Mo2S3 (space group P21/m), +1.5% uniaxial strain along [010], other dimensions held / GFN1-xTB (tight binding) (remark: doubtful: it relaxed to a cell whose proportions differ from the given one's by over 8%) / density of states within about 0.2 eV of the Fermi energy: 0.264 states/eV per atom / total energy per atom referenced to zero strain: 1.456 meV atom⁻¹ / σ (uniaxial, tension positive): 1.909 GPa
Mg2Al (space group P63/mmc) / r²SCAN / density of states within about 0.2 eV of the Fermi energy: 0.399 states/eV per atom / directionally averaged bare plasma frequency: 8.315 eV / free-carrier plasma energy in the ab plane: 8.134 eV / Drude ħω_p (c-axis component): 8.665 eV / directionally averaged resistivity–mean free path product: 8.844 10⁻¹⁶ Ω m² / ab-plane ρ × λ: 9.290 10⁻¹⁶ Ω m²
In$_2$B$_3$P$_5$ (space group Imm2, No. 44) / GGA-PBEsol / density of states within about 0.2 eV of the Fermi energy: 0.120 states/eV per atom / Voigt–Reuss–Hill shear modulus: 56.50 GPa / E$_{Hill}$: 142.1 GPa / Poisson's ratio (Voigt–Reuss–Hill average): 0.257 / speed of sound (longitudinal, polycrystalline): 6.258 km s⁻¹ / speed of sound (shear waves, polycrystal): 3.577 km s⁻¹
ZnPt$_2$ScLa (space group I-4m2, No. 119), biaxial ε$_∥$ = +1.5%, (001) plane / r²SCAN / density of states within about 0.2 eV of the Fermi energy: 0.697 states/eV per atom / total energy per atom referenced to zero strain: 3.595 meV atom⁻¹ / half-trace of the in-plane stress tensor (compression negative): 1.794 GPa